rev-vdW-DF2 predicts that LaBr2 (lanthanum dibromide) (I4/mmm) has a unit cell volume of 174.2 Å³ and a number of atoms in the cell of 6. r2SCAN-L gives Cd2RaSb2 (P-3m1) a unit-cell volume (5 atoms) of 170.6 Å³. r2SCAN+rVV10 gives AgCl5K2Sr (Cmc21) a volume of the conventional unit cell (Z = 4) of 990.7 Å³ and a volume per atom of 27.52 Å³. EAM (force field) gives TaW3Ag (Cm) a conventional cell volume (Z = 2) of 169.5 Å³. LDA gives FeSb2 (iron diantimonide) (Pnnm) a unit-cell volume of 113.7 Å³ and a number of formula units Z of 2. r2SCAN+rVV10 gives CuSc2Si (I41md) a unit cell volume of 290.6 Å³ and a number of formula units Z of 4. r²SCAN gives NaSH (P21/m) a unit cell volume (6 atoms) of 101.8 Å³ and a volume per atom of 16.97 Å³. r²SCAN gives HgPb3S4 (P4/mmm) a volume of the conventional unit cell of 203.0 Å³ and a number of atoms in the cell of 8. PET-OMat-S (machine-learned potential) predicts that ordered Ta0.5Nb0.5C (P4/mmm) has a unit cell volume (4 atoms) of 45.31 Å³. PBEsol predicts that Mo2N4WZr (P2/m) has a cell volume of 82.73 Å³ and a number of atoms in the cell of 8. PBEsol gives C2Cs2Pt (P-3m1) a unit-cell volume (Z = 1) of 139.8 Å³. PBE+D3(BJ) predicts that Mo2S5Se3SnTa (P3m1) has a unit cell volume of 236.1 Å³ and a number of atoms in the cell of 12. r2SCAN+U predicts that FeOF (iron oxyfluoride) (Pmc21) has a unit cell volume (12 atoms) of 131.9 Å³. PBE gives MgTe2Zn (P-4m2) a unit cell volume of 129.3 Å³ and a number of formula units Z of 1. PBEsol gives ordered W0.75Mo0.25 (P-1) a cell volume V of 124.8 Å³ and a number of atoms in the cell of 8. PBEsol predicts that AsGa3InPSb2 (Cm) has a unit cell volume of 418.5 Å³, a number of formula units Z of 2 and a volume per atom of 26.16 Å³. r²SCAN predicts that BRu6Zr2 (Fm-3m) has a unit cell volume (36 atoms) of 516.6 Å³. PBEsol gives Li2Na2O4Pt (C2/m) a unit cell volume of 202.4 Å³ and a number of formula units Z of 2. r2SCAN+D3(BJ)-ATM gives S3Se3Sn2Ti (P3m1) a unit cell volume (9 atoms) of 212.3 Å³ and a volume per atom of 23.58 Å³. MS-B86bl predicts that CaTiO3 (calcium titanate) (R-3) has a volume of the conventional unit cell (hexagonal axes, Z = 6) of 376.1 Å³. PBE0 gives F6InK2Li (R3) a unit-cell volume (hexagonal axes, Z = 3) of 488.4 Å³ and a volume per atom of 16.28 Å³. r²SCAN gives As2KSi2 (C2/m) a volume of the unit cell (20 atoms) of 496.6 Å³. PBE gives CoNi3Si8 (Pm-3m) a unit-cell volume (Z = 1) of 158.1 Å³ and a volume per atom of 13.17 Å³. LDA gives Br2ClLi3 (Imm2) a volume of the conventional unit cell (12 atoms) of 261.8 Å³. r²SCAN gives BaGa4O7 (Pnma) a unit cell volume (Z = 4) of 676.3 Å³. PBE predicts that HgK2Sn (Cmcm) has a cell volume V (Z = 4) of 624.8 Å³. LDA predicts that Sc4InGa (P-6m2) has a conventional cell volume of 121.6 Å³ and a number of formula units Z of 1. PET-MAD-S 1.6 (machine-learned potential) gives K2TaCl6 (potassium hexachlorotantalate(IV)) (Fm-3m) a volume of the conventional unit cell of 969.3 Å³ and a number of formula units Z of 4. r²SCAN predicts that Ca3LaPb8 (P-4m2) has a cell volume V of 404.2 Å³ and a number of formula units Z of 1. PET-MAD-S 1.6 (machine-learned potential) gives AlCOSc (P63mc) a cell volume of 92.82 Å³, a number of formula units Z of 2 and a volume per atom of 11.60 Å³. PET-OMAD-S (machine-learned potential) predicts that B5N2P3 (Imm2) has a unit-cell volume (20 atoms) of 182.2 Å³. r²SCAN gives HfO8Sn3 (P2) a volume of the conventional unit cell of 143.8 Å³ and a number of formula units Z of 1.